Calculated properties

GaAs–In$_{0.4375}$Al$_{0.1875}$Ga$_{0.375}$P heterointerface (substrate: GaAs(110)) / HSE06 + SOC / conduction band offset (In$_{0.4375}$Al$_{0.1875}$Ga$_{0.375}$P relative to GaAs) 0.296 eV / valence band offset (GaAs relative to In$_{0.4375}$Al$_{0.1875}$Ga$_{0.375}$P) 0.584 eV / theoretical bandgap of GaAs 1.304 eV / theoretical bandgap of In$_{0.4375}$Al$_{0.1875}$Ga$_{0.375}$P 2.184 eV
Al0.0625Ga0.9375As/AlAs0.8125P0.125Sb0.0625 on GaAs(110) / HSE06 + SOC / conduction band offset (AlAs$_{0.8125}$P$_{0.125}$Sb$_{0.0625}$ relative to Al$_{0.0625}$Ga$_{0.9375}$As) 0.000 eV / valence band offset (Al$_{0.0625}$Ga$_{0.9375}$As relative to AlAs$_{0.8125}$P$_{0.125}$Sb$_{0.0625}$) 0.417 eV / theoretical bandgap of Al$_{0.0625}$Ga$_{0.9375}$As 1.377 eV / theoretical bandgap of AlAs$_{0.8125}$P$_{0.125}$Sb$_{0.0625}$ 1.794 eV
Si$_{0.53125}$Ge$_{0.46875}$–Si$_{0.25}$Ge$_{0.75}$ heterointerface (substrate: Si$_{0.25}$Ge$_{0.75}$(001)) / HSE06 + SOC / conduction band offset (Si$_{0.25}$Ge$_{0.75}$ relative to Si$_{0.53125}$Ge$_{0.46875}$) 0.292 eV / valence band offset (Si$_{0.53125}$Ge$_{0.46875}$ relative to Si$_{0.25}$Ge$_{0.75}$) -0.174 eV / theoretical bandgap of Si$_{0.53125}$Ge$_{0.46875}$ 0.807 eV / theoretical bandgap of Si$_{0.25}$Ge$_{0.75}$ 0.925 eV
PbTiO$_{3}$–AgSbO$_{3}$ heterointerface (substrate: AgSbO$_{3}$(001)) / a dielectric-dependent hybrid + SOC (remark: this method failed a lab check: barrier for electrons) / conduction band offset (AgSbO$_{3}$ relative to PbTiO$_{3}$) -1.980 eV
KTaO$_{3}$–NaTa$_{0.5}$Nb$_{0.5}$O$_{3}$ heterointerface (substrate: KTa$_{0.25}$Nb$_{0.75}$O$_{3}$(001)) / a dielectric-dependent hybrid + SOC (remark: this method failed a lab check: barrier for electrons) / conduction band offset (NaTa$_{0.5}$Nb$_{0.5}$O$_{3}$ relative to KTaO$_{3}$) -0.078 eV
In$_{0.5}$Ga$_{0.5}$As–In$_{0.0625}$Al$_{0.1875}$Ga$_{0.75}$As heterointerface (substrate: InP(001)) / HSE06 + SOC / conduction band offset (In$_{0.0625}$Al$_{0.1875}$Ga$_{0.75}$As relative to In$_{0.5}$Ga$_{0.5}$As) 0.305 eV / valence band offset (In$_{0.5}$Ga$_{0.5}$As relative to In$_{0.0625}$Al$_{0.1875}$Ga$_{0.75}$As) -0.0472 eV / theoretical bandgap of In$_{0.5}$Ga$_{0.5}$As 0.652 eV / theoretical bandgap of In$_{0.0625}$Al$_{0.1875}$Ga$_{0.75}$As 0.909 eV
Zn0.0625Mg0.9375S/Zn0.875Mg0.125S0.5Te0.5 on GaAs(110) / HSE06 + SOC / conduction band offset (Zn$_{0.875}$Mg$_{0.125}$S$_{0.5}$Te$_{0.5}$ relative to Zn$_{0.0625}$Mg$_{0.9375}$S) -0.146 eV / valence band offset (Zn$_{0.0625}$Mg$_{0.9375}$S relative to Zn$_{0.875}$Mg$_{0.125}$S$_{0.5}$Te$_{0.5}$) -2.006 eV / theoretical bandgap of Zn$_{0.0625}$Mg$_{0.9375}$S 4.372 eV / theoretical bandgap of Zn$_{0.875}$Mg$_{0.125}$S$_{0.5}$Te$_{0.5}$ 2.220 eV
InP–In$_{0.375}$Al$_{0.3125}$Ga$_{0.3125}$As heterointerface (substrate: InP(001)) / HSE06 + SOC / conduction band offset (In$_{0.375}$Al$_{0.3125}$Ga$_{0.3125}$As relative to InP) 0.050 eV / valence band offset (InP relative to In$_{0.375}$Al$_{0.3125}$Ga$_{0.3125}$As) -0.307 eV / theoretical bandgap of InP 1.384 eV / theoretical bandgap of In$_{0.375}$Al$_{0.3125}$Ga$_{0.3125}$As 1.127 eV
Al0.6875Ga0.3125P/In0.3125Ga0.6875P on AlP(110) / HSE06 + SOC / conduction band offset (In$_{0.3125}$Ga$_{0.6875}$P relative to Al$_{0.6875}$Ga$_{0.3125}$P) 0.132 eV / valence band offset (Al$_{0.6875}$Ga$_{0.3125}$P relative to In$_{0.3125}$Ga$_{0.6875}$P) -0.576 eV / theoretical bandgap of Al$_{0.6875}$Ga$_{0.3125}$P 2.233 eV / theoretical bandgap of In$_{0.3125}$Ga$_{0.6875}$P 1.789 eV
In$_{0.375}$Ga$_{0.625}$As–AlAs$_{0.8125}$Sb$_{0.1875}$ heterointerface (substrate: InP(110)) / HSE06 + SOC / conduction band offset (AlAs$_{0.8125}$Sb$_{0.1875}$ relative to In$_{0.375}$Ga$_{0.625}$As) 0.801 eV / valence band offset (In$_{0.375}$Ga$_{0.625}$As relative to AlAs$_{0.8125}$Sb$_{0.1875}$) 0.227 eV / theoretical bandgap of In$_{0.375}$Ga$_{0.625}$As 0.575 eV / theoretical bandgap of AlAs$_{0.8125}$Sb$_{0.1875}$ 1.603 eV
GaSb/In0.25Ga0.75As0.625Sb0.375 on GaSb(001) / HSE06 + SOC / conduction band offset (In$_{0.25}$Ga$_{0.75}$As$_{0.625}$Sb$_{0.375}$ relative to GaSb) -0.578 eV / valence band offset (GaSb relative to In$_{0.25}$Ga$_{0.75}$As$_{0.625}$Sb$_{0.375}$) 0.130 eV / theoretical bandgap of GaSb 0.589 eV / theoretical bandgap of In$_{0.25}$Ga$_{0.75}$As$_{0.625}$Sb$_{0.375}$ 0.141 eV
K$_{0.5}$Ag$_{0.5}$NbO$_{3}$–SrZrO$_{3}$ heterointerface (substrate: KTaO$_{3}$(001)) / a dielectric-dependent hybrid + SOC (remark: this method failed a lab check: barrier for electrons) / conduction band offset (SrZrO$_{3}$ relative to K$_{0.5}$Ag$_{0.5}$NbO$_{3}$) 2.454 eV
In$_{0.1875}$Ga$_{0.8125}$N–Al$_{0.25}$Ga$_{0.75}$N heterointerface (substrate: GaN(0001)) / HSE06 + SOC / conduction band offset (Al$_{0.25}$Ga$_{0.75}$N relative to In$_{0.1875}$Ga$_{0.8125}$N) 0.814 eV / theoretical bandgap of In$_{0.1875}$Ga$_{0.8125}$N 2.385 eV / theoretical bandgap of Al$_{0.25}$Ga$_{0.75}$N 3.683 eV
GaP–Al$_{0.375}$Ga$_{0.625}$As$_{0.0625}$P$_{0.9375}$ heterointerface (substrate: GaP(110)) / HSE06 + SOC / conduction band offset (Al$_{0.375}$Ga$_{0.625}$As$_{0.0625}$P$_{0.9375}$ relative to GaP) -0.235 eV / valence band offset (GaP relative to Al$_{0.375}$Ga$_{0.625}$As$_{0.0625}$P$_{0.9375}$) 0.151 eV / theoretical bandgap of GaP 2.218 eV / theoretical bandgap of Al$_{0.375}$Ga$_{0.625}$As$_{0.0625}$P$_{0.9375}$ 2.135 eV
Ge–Si$_{0.875}$Sn$_{0.125}$ heterointerface (substrate: Ge(001)) / HSE06 + SOC / conduction band offset (Si$_{0.875}$Sn$_{0.125}$ relative to Ge) -0.484 eV / theoretical bandgap of Ge 0.716 eV
LaScO3/LaLu0.75Y0.25O3 on Ba0.5Pb0.5HfO3(001) / a dielectric-dependent hybrid + SOC (remark: this method failed a lab check: barrier for electrons) / conduction band offset (LaLu$_{0.75}$Y$_{0.25}$O$_{3}$ relative to LaScO$_{3}$) 0.825 eV